Computed values

With r2SCAN+rVV10, we obtain for a TaSe2 contact to single-layer BiOI an unrelaxed separation energy per unit area of 0.238 J m-2, an interlayer distance of 3.565 Å and a contact work function of 5.604 eV.
Calculations on a Pd(110) contact to single-layer HfS2 with r2SCAN+rVV10 yield an unrelaxed separation energy per unit area of 1.60 J m-2, an interlayer distance of 1.89 Å, a contact work function of 4.85 eV and a shift of the vacuum level caused by the 2D overlayer of 0.498 eV.
With r2SCAN+rVV10, we obtain for a Ru(10-10) contact to single-layer WSe2 an unrelaxed separation energy per unit area of 1.32 J m-2, an interlayer distance of 2.32 Å, a contact work function of 4.83 eV and a shift of the vacuum level caused by the 2D overlayer of -0.518 eV.
Calculations on monolayer ZrS3 on Zr(10-10) with r2SCAN+rVV10 (remark: the sheet didn't stay whole) yield an unrelaxed separation energy per unit area of 7.34 J m-2, an interlayer distance of 1.29 Å, a contact work function of 3.65 eV and a shift of the vacuum level caused by the 2D overlayer of 0.911 eV.
With r2SCAN+rVV10, we obtain for monolayer MoSSe (Se side down) on ZrSiS an unrelaxed separation energy per unit area of 0.297 J m-2, an interlayer distance of 3.376 Å, a contact work function of 4.866 eV and a shift of the vacuum level caused by the 2D overlayer of 0.775 eV.
With r2SCAN+rVV10, we obtain for a Pd(111) contact to single-layer SnS an unrelaxed separation energy per unit area of 1.96 J m-2, an interlayer distance of 2.16 Å, a contact work function of 5.35 eV and a shift of the vacuum level caused by the 2D overlayer of -1.23 eV.
Calculations on an Au(100) contact to single-layer SnS2 with r2SCAN+rVV10 yield an unrelaxed separation energy per unit area of 0.719 J m-2, an interlayer distance of 2.40 Å, a contact work function of 5.16 eV and a shift of the vacuum level caused by the 2D overlayer of -0.0663 eV.
With r2SCAN+rVV10, we obtain for a Pd(110) contact to single-layer Sb2Te3 (remark: the sheet didn't stay whole) an unrelaxed separation energy per unit area of 3.81 J m-2, an interlayer distance of 1.52 Å, a contact work function of 4.85 eV and a shift of the vacuum level caused by the 2D overlayer of -0.120 eV.
With r2SCAN+rVV10, we obtain for a ZrSiTe contact to single-layer TiS3 an unrelaxed separation energy per unit area of 0.293 J m-2, an interlayer distance of 3.49 Å, a contact work function of 4.895 eV and a shift of the vacuum level caused by the 2D overlayer of 0.192 eV.
With r2SCAN+rVV10, we obtain for monolayer SnSe on Ru(11-20) (remark: the sheet didn't stay whole) an unrelaxed separation energy per unit area of 4.561 J m-2, a contact work function of 4.514 eV and a shift of the vacuum level caused by the 2D overlayer of 0.035 eV.
With r2SCAN+rVV10, we obtain for monolayer PdSe2 on ZrC(100) (remark: the sheet didn't stay whole) an unrelaxed separation energy per unit area of 1.104 J m-2, an interlayer distance of 2.622 Å, a contact work function of 3.996 eV and a shift of the vacuum level caused by the 2D overlayer of 0.969 eV.
With r2SCAN+rVV10, we obtain for an Ag(100) contact to single-layer ZrSe3 (remark: the sheet didn't stay whole) an unrelaxed separation energy per unit area of 1.25 J m-2, an interlayer distance of 2.51 Å, a contact work function of 4.29 eV and a shift of the vacuum level caused by the 2D overlayer of 0.659 eV.
Calculations on a TiS2 contact to single-layer HfS2 with r2SCAN+rVV10 yield an unrelaxed separation energy per unit area of 0.245 J m-2, an interlayer distance of 3.27 Å, a contact work function of 5.90 eV and a shift of the vacuum level caused by the 2D overlayer of -0.0738 eV.
Calculations on monolayer α-In2Se3 (octahedral In down) on Zn(0001) with r2SCAN+rVV10 yield an unrelaxed separation energy per unit area of 0.550 J m-2, an interlayer distance of 2.932 Å, a contact work function of 4.375 eV and a shift of the vacuum level caused by the 2D overlayer of -0.571 eV.
Calculations on a WSi2(110) contact to single-layer MoS2 with r2SCAN+rVV10 (remark: the sheet didn't stay whole) yield an unrelaxed separation energy per unit area of 1.031 J m-2, an interlayer distance of 2.526 Å and a contact work function of 4.261 eV.
With r2SCAN+rVV10, we obtain for a Mo(111) contact to single-layer ZrS3 (remark: the sheet didn't stay whole) an unrelaxed separation energy per unit area of 5.253 J m-2, an interlayer distance of 1.471 Å, a contact work function of 4.078 eV and a shift of the vacuum level caused by the 2D overlayer of 0.616 eV.
Calculations on a TiSe2 contact to single-layer SnSe with r2SCAN+rVV10 yield an unrelaxed separation energy per unit area of 0.393 J m-2, an interlayer distance of 3.10 Å, a contact work function of 5.52 eV and a shift of the vacuum level caused by the 2D overlayer of -0.665 eV.
With r2SCAN+rVV10, we obtain for monolayer GeSe on TiS2 an unrelaxed separation energy per unit area of 0.380 J m-2, an interlayer distance of 3.09 Å, a contact work function of 5.90 eV and a shift of the vacuum level caused by the 2D overlayer of -0.761 eV.
Calculations on an Al(100) contact to single-layer WSi2N4 with r2SCAN+rVV10 yield an unrelaxed separation energy per unit area of 0.292 J m-2, an interlayer distance of 3.649 Å, a contact work function of 4.370 eV and a shift of the vacuum level caused by the 2D overlayer of -0.263 eV.
Calculations on a VS2 contact to single-layer arsenene with r2SCAN+rVV10 yield an unrelaxed separation energy per unit area of 0.290 J m-2, an interlayer distance of 3.27 Å, a contact work function of 5.68 eV and a shift of the vacuum level caused by the 2D overlayer of -0.528 eV.
Calculations on a Pb(110) contact to single-layer phosphorene with r2SCAN+rVV10 yield an unrelaxed separation energy per unit area of 0.491 J m-2, an interlayer distance of 2.989 Å and a contact work function of 3.810 eV.
With r2SCAN+rVV10, we obtain for monolayer phosphorene on Ti(10-10) (remark: the sheet didn't stay whole) an unrelaxed separation energy per unit area of 6.741 J m-2, an interlayer distance of 1.442 Å, a contact work function of 3.858 eV and a shift of the vacuum level caused by the 2D overlayer of 0.946 eV.
Calculations on monolayer ZrSe2 on TiTe2 with r2SCAN+rVV10 yield an unrelaxed separation energy per unit area of 0.324 J m-2, an interlayer distance of 3.19 Å, a contact work function of 5.040 eV and a shift of the vacuum level caused by the 2D overlayer of 0.201 eV.
Calculations on monolayer SnO on Fe(110) with r2SCAN+rVV10 yield an unrelaxed separation energy per unit area of 1.75 J m-2, an interlayer distance of 2.35 Å, a contact work function of 4.93 eV and a shift of the vacuum level caused by the 2D overlayer of -1.08 eV.
Calculations on a PdBi2 contact to single-layer MoSe2 with r2SCAN+rVV10 yield an unrelaxed separation energy per unit area of 0.366 J m-2, an interlayer distance of 3.46 Å, a contact work function of 3.81 eV and a shift of the vacuum level caused by the 2D overlayer of 0.428 eV.
With r2SCAN+rVV10, we obtain for monolayer PtSe2 on Pb(110) an unrelaxed separation energy per unit area of 0.528 J m-2, an interlayer distance of 2.821 Å and a contact work function of 3.749 eV.
With r2SCAN+rVV10, we obtain for monolayer MoTe2 on Cd(0001) an unrelaxed separation energy per unit area of 0.468 J m-2, an interlayer distance of 3.41 Å, a contact work function of 3.89 eV and a shift of the vacuum level caused by the 2D overlayer of 0.166 eV.
Calculations on monolayer GeSe on 1T-TaS2 with r2SCAN+rVV10 yield an unrelaxed separation energy per unit area of 0.361 J m-2, an interlayer distance of 3.14 Å and a contact work function of 5.19 eV.
With r2SCAN+rVV10, we obtain for monolayer InSe on Y(10-10) (remark: the sheet didn't stay whole) an unrelaxed separation energy per unit area of 6.072 J m-2, an interlayer distance of 0.811 Å, a contact work function of 3.434 eV and a shift of the vacuum level caused by the 2D overlayer of 1.973 eV.
Calculations on a ZrN(100) contact to single-layer phosphorene with r2SCAN+rVV10 yield an unrelaxed separation energy per unit area of 1.451 J m-2, an interlayer distance of 2.903 Å, a contact work function of 2.207 eV and a shift of the vacuum level caused by the 2D overlayer of 2.012 eV.
Calculations on a Pt(111) contact to single-layer BiOI with r2SCAN+rVV10 yield an unrelaxed separation energy per unit area of 0.623 J m-2, an interlayer distance of 2.762 Å, a contact work function of 5.834 eV and a shift of the vacuum level caused by the 2D overlayer of -1.172 eV.
Calculations on a NbSe2 contact to single-layer PtSe2 with r2SCAN+rVV10 yield an unrelaxed separation energy per unit area of 0.303 J m-2, an interlayer distance of 3.27 Å, a contact work function of 5.77 eV and a shift of the vacuum level caused by the 2D overlayer of -0.334 eV.